Calculated properties

Compound	Symmetry	Theory	Result
Ag2CdSiTeSe3	#8	HSE06 hybrid DFT	cell volume V (Z = 2) 436.6 Å³
Ba2As5P	#8	B3PW91	cell volume V 445.1 Å³; number of atoms in the cell 16; volume per atom 27.82 Å³
Ba2NiSi3	#189	r2SCAN meta-GGA	cell volume V 150.0 Å³; number of formula units Z 1; volume per atom 25.00 Å³
CsUO2(SeO3)Cl	#14	r2SCAN meta-GGA	cell volume V 793.8 Å³; number of atoms in the cell 36; volume per atom 22.05 Å³
TiSiC2	#186	DFT (PBE)	cell volume V (8 atoms) 94.53 Å³; volume per atom 11.82 Å³
CsNaO	#129	r2SCAN meta-GGA	cell volume V (6 atoms) 128.2 Å³
Cd24ZnBe7O32	#8	HSE06 hybrid DFT	cell volume V 1715 Å³; number of atoms in the cell 128
TaNbO5	#107	DFT (PBE)	cell volume V (14 atoms) 267.5 Å³
YCu4Zn2	#139	DFT (PBEsol)	cell volume V (Z = 2) 198.2 Å³; volume per atom 14.16 Å³
Ta3Si	#82	r2SCAN meta-GGA	cell volume V 538.2 Å³; number of atoms in the cell 32
Cs3Y3ZrS8	R-3m	r²SCAN+rVV10	cell volume V (hexagonal axes) 1328 Å³; number of atoms in the cell 45; volume per atom 29.52 Å³
MgCdZnTe3	#186	BLYP	cell volume V (Z = 2) 417.5 Å³; volume per atom 34.80 Å³
8H-ZnS	-	Stillinger-Weber (force field)	cell volume V 316.0 Å³; number of atoms in the cell 16
PdNiGe	#31	MACE-MPA-0 (machine-learned potential)	cell volume V (Z = 4) 165.2 Å³
WRu3	#194	DFT (PBEsol)	cell volume V 111.1 Å³; number of atoms in the cell 8
Ta3Ru8Sn5	#166	r2SCAN meta-GGA	cell volume V (hexagonal axes, Z = 3) 780.5 Å³; volume per atom 16.26 Å³
Ru3As	#223	DFT (PBEsol)	cell volume V 112.0 Å³; number of formula units Z 2
Cd3HgS3Te	#8	r2SCAN meta-GGA	cell volume V 443.8 Å³; number of formula units Z 2
Nb5Si3	#140	MS2	cell volume V (Z = 4) 511.0 Å³; volume per atom 15.97 Å³
NH2S2Cl3	#1	r²SCAN+D4	cell volume V (8 atoms) 169.4 Å³; volume per atom 21.17 Å³
CdZn5Te6	P3m1	r2SCAN meta-GGA	cell volume V (12 atoms) 355.3 Å³
LiMg6CrO8	#123	HSE06 hybrid DFT	cell volume V 144.5 Å³; number of formula units Z 1
PdHfF6	#148	r²SCAN+rVV10	cell volume V (hexagonal axes) 338.6 Å³; number of formula units Z 3
Ba3CdHf4O12	Amm2	HSE06 hybrid DFT	cell volume V 562.0 Å³; number of formula units Z 2; volume per atom 14.05 Å³